When the Cu 2p XPS peak of YCuO3 [Pbcm] (reference: copper, in space group 225) is calculated with DFT (r2SCAN), the initial state part of the shift is 0.71 eV.